Sc6AuGa3 (P21/m) / r²SCAN / total magnetic moment: 0.00 μB/formula unit
MgBaI4 (Pnma, no. 62) / r2SCAN+rVV10 / total magnetic moment: 0.00 μB/formula unit
Ag3Mg (P4/mmm, no. 123) / r²SCAN / net moment: 0.00 μB/formula unit
SnCsS3 (P-1, no. 2) / r²SCAN / net moment per formula unit: 0.00 μB
BaP2N4 (P6322) / r2SCAN+rVV10 / net magnetic moment: 0.00 μB/formula unit
SmFeCo3B (P6/mmm) / r²SCAN (remark: 4f moments left out) / total magnetic moment per formula unit: 0.00 μB
BeB2S4 (I-4, no. 82) / GGA-PBEsol / net magnetic moment: 0.00 μB per formula unit
Nb3Cr8Al (R3m) / r²SCAN / net magnetic moment: 0.00 μB per formula unit
GaV4Ti (Cmmm, no. 65) / r²SCAN / total magnetic moment: 0.00 μB per formula unit
TiNb2HfO8 (P2/m, no. 10) / r²SCAN (remark: another spin order may be lower) / net moment: 1.98 μB/formula unit
Sn6Mn6Zr (P6/mmm, no. 191) / r2SCAN+rVV10 / net magnetic moment: 0.00 μB per formula unit
BaRu2Zn9 (I41/amd) / r2SCANh / net magnetic moment per f.u.: 0.00 μB
Sc2ZrCoPd8 (P4/mmm) / r²SCAN (remark: the magnetic order is undecided) / total spin moment: 1.83 μB per formula unit
Mn12Al3Ga (Im-3m) / GGA-PBEsol (remark: another spin order may be lower) / net magnetic moment: 17.96 μB per formula unit
Mn3Ge (Fm-3m, no. 225) / r2SCAN+rVV10 (remark: another spin order may be lower) / net magnetic moment: 10.06 μB/formula unit
L10 CoPt (P4/mmm) / r²SCAN / total magnetic moment: 2.41 μB per formula unit